Computed values

Q: What does GGA-PBEsol give for CdAsS2Br (space group C2/m)?
A: The cell volume V (20 atoms) is 453.6 Å³ and the volume per atom is 22.68 Å³.

Task: estimate the mBEEF result for GeO2 (space group Pa-3).
Answer: cell volume (12 atoms) 102.9 Å³